DFT results

Crystal  Symmetry  measured  Functional  Remark  Result
IrCoNiAl3  Amm2, #38  -  PBEsol+DMFT  -  coefficient of the T-linear term in the electronic heat capacity 12.330 mJ/(mol K²)
titanium tetrachloride (TiCl4)  P21/c, #14  -  r2SCAN+rVV10  -  heat capacity C_v at 50 K 55.0 J/(mol K); heat capacity C_v at 100 K 80.5 J/(mol K); heat capacity C_v at 200 K 102.0 J/(mol K); heat capacity C_v at 298 K 112.0 J/(mol K); heat capacity C_v at 600 K 121.0 J/(mol K); heat capacity C_v at 1000 K 123.5 J/(mol K)
Hf3SnO8  P2, #3  -  DFT (r2SCAN)  -  heat capacity C_v at 50 K 35 J/(mol K); heat capacity C_v at 100 K 92 J/(mol K); heat capacity C_v at 200 K 180 J/(mol K); heat capacity C_v at 298 K 228 J/(mol K); heat capacity C_v at 600 K 277 J/(mol K); heat capacity C_v at 1000 K 290 J/(mol K)
barium oxide (BaO)  F-43m, #216  BaO (Fm-3m): heat capacity 47.3 J/(mol K) (298.15 K)  r2SCAN, harmonic, at constant volume  -  harmonic heat capacity C_V at 298 K (r2SCAN) 45.6 J/(mol K)
NiPd2Sn8  P-1  -  DFT (r2SCAN)  -  E_hull 115 meV/atom; cohesive energy of the solid 3.65 eV atom⁻¹; density of states at the Fermi level 0.48 per eV per atom; bare Sommerfeld coefficient 12.4 mJ/(mol K²); mass density 7.76 g/cm^3; E_form (SOC) -0.103 eV atom⁻¹
YRuIn  P-62m, #189  -  DFT (r2SCAN)  -  E_hull 67 meV/atom; cohesive energy of the solid 4.67 eV atom⁻¹; density of states at the Fermi level 0.84 per eV per atom; bare Sommerfeld coefficient 5.91 mJ/(mol K²); mass density 8.00 g/cm^3
half-Heusler MgNiBi  F-43m, #216  -  DFT (r2SCAN)  -  phonon entropy S_ph(50 K) 12.6 J/(mol K); phonon entropy S_ph(100 K) 39.0 J/(mol K); phonon entropy S_ph(200 K) 80.4 J/(mol K); phonon entropy S_ph(298 K) 108.0 J/(mol K); phonon entropy S_ph(600 K) 159.0 J/(mol K); phonon entropy S_ph(1000 K) 196.8 J/(mol K)
Pd8PtSb2  C2/m, #12  -  DFT (r2SCAN)  -  E_hull 52 meV/atom; cohesive energy of the solid 4.24 eV atom⁻¹; density of states at the Fermi level 0.60 per eV per atom; bare Sommerfeld coefficient 15.6 mJ/(mol K²); mass density 12.04 g/cm^3; E_form (SOC) -0.270 eV atom⁻¹
Ca2RuZn6  P-3m1, #164  -  DFT (r2SCAN)  -  E_hull 43 meV/atom; cohesive energy of the solid 2.36 eV atom⁻¹; density of states at the Fermi level 0.38 per eV per atom; bare Sommerfeld coefficient 8.01 mJ/(mol K²); mass density 5.91 g/cm^3
cesium dodecachlorododecaborate (Cs2B12Cl12)  R-3, #148  -  DFT (r2SCAN)  -  phonon entropy S_ph(50 K) 117 J/(mol K); phonon entropy S_ph(100 K) 255 J/(mol K); phonon entropy S_ph(200 K) 463 J/(mol K); phonon entropy S_ph(298 K) 624 J/(mol K); phonon entropy S_ph(600 K) 980 J/(mol K); phonon entropy S_ph(1000 K) 1287 J/(mol K)
CaY2Ni4Ga2  C2/m, #12  -  DFT (r2SCAN)  -  E_hull 14 meV/atom; cohesive energy of the solid 4.35 eV atom⁻¹; density of states at the Fermi level 0.62 per eV per atom; bare Sommerfeld coefficient 13.05 mJ/(mol K²); mass density 6.09 g/cm^3
AuSn4 with Pt on 1 of 4 Au sites and Sb on 8 of 16 Sn sites  -  -  DFT (r2SCAN)  it fails the test of stability  (V_compound − V_elements)/V_elements 1.67 %; ΔH_f -0.0698 eV/atom; ΔE vs. competing phases 0.094 eV/atom